DFT results

Calculations on cubic Rb₂ZnMnF₆ (space group Fm-3m) with r2SCAN+U yield an electron effective mass of 0.49 m₀. With r2SCAN with spin–orbit coupling, we obtain for triclinic C₁₉H₁₄Cl₂O₂ (space group P-1) a r²SCAN bandgap including SOC of 3.66 eV. With r2SCAN+rVV10 and r2SCAN, we obtain for rhombohedral Te₄O₉ (space group R-3) a ν of the strongest IR band of 252 cm⁻¹, an absolute infrared intensity of the most intense band of 3531 km/mol, a total infrared absorption intensity of 13062 km/mol and an ω_LO,max of 810 cm⁻¹. Calculations on cubic Ni₆Cu₂C (space group Fm-3m) with r2SCAN meta-GGA yield an electron-phonon coupling constant λ of 0.048 and an electron MFP at 300 K of 31.36 nm. With r2SCAN meta-GGA, we obtain for BaScSi (space group P4/nmm) a PDOS(E_F) of barium 5d orbitals per eV per atom of Ba of 0.53, a PDOS(E_F) of scandium 3d orbitals per eV per atom of Sc of 0.57 and a PDOS(E_F) of silicon 3p orbitals per eV per atom of Si of 0.058. Calculations on cubic Ba₂DyBiO₆ (space group Fm-3m) with r2SCAN meta-GGA yield a Ba 5p orbital occupancy per atom of 5.9, a barycentre of the filled part of the Ba 5p band referenced to the valence band edge E_v of -10.80 eV, a Dy 5d orbital occupancy per atom of 1.4, a barycentre of the filled part of the Dy 5d band referenced to the valence band edge E_v of -2.22 eV, a Bi 6s orbital occupancy per atom of 0.9 and a barycentre of the filled part of the Bi 6s band referenced to the valence band edge E_v of -8.16 eV. Calculations on F-43m CdSe(100) on I-42d CuAlTe2(001), fit 2 with r2SCAN+rVV10 (remark: not checked against measurements) yield a VBM of the film relative to the substrate of -1.27 eV and a CBM of the film relative to the substrate of -1.91 eV. Calculations on barium on the scandium site (BaSc) in monoclinic BaSc₂Si₃O₁₀ (space group P2₁/m) with r2SCAN with HSE06 band edges (remark: further charges may be stable) yield an E_ZPL (electron capture, initial charge 0) of 5.22 eV, a d_FC (electron capture, initial charge state 0) of 1.45 eV, an average phonon energy for electron capture in charge state 0 of 75 meV, a lower bound on the HR factor for electron capture at charge 0 of 19.2, a classical activation energy for non-radiative electron capture by a centre of charge 0 of 2.46 eV and an emission peak energy for radiative electron capture in charge state 0 of 3.77 eV. Calculations on amorphous Fe80B13Si7 with r2SCAN meta-GGA (remark: a learned potential made the glass; this method failed its lab check) yield a lattice component of the thermal conductivity at 300 K of 0.95 W/m·K. Calculations on orthorhombic CaRuB₄ (space group Cmmm) with r2SCAN meta-GGA yield a g(E_F) of 0.30 per eV per atom. Calculations on rhombohedral Cu₄Zn₃ (space group R-3) with r2SCAN meta-GGA yield a reflection dip wavelength λ_dip of 450 nm and a reflectance at the dip of 21 %. Calculations on tetragonal Y₂SiTe (space group I4₁/amd) with r2SCAN meta-GGA yield a shear modulus of 42 GPa and a tensile modulus of 104 GPa. With r2SCAN0, we obtain for tetragonal LiYF₄ (space group I4₁/a) a theoretical bandgap of 11.7 eV. Experimentally, it has a band gap of 10.5 eV. With HSE06 hybrid DFT, we obtain for Tl2CdFeF6 (space group Immm) a theoretical E_g^dir of 2.31 eV and a theoretical band gap in the presence of spin-orbit coupling of 2.16 eV. Calculations on tetragonal Sc₃Pt₂In (space group P4/mmm) with DFT (PBEsol) yield a wavenumber of the lowest-lying optical phonon at the Brillouin zone centre (negative if imaginary) of 52.34 cm⁻¹. With r2SCAN meta-GGA, we obtain for orthorhombic CaAuInAl (space group Amm2) a volume per atom of 22 Å³ per atom.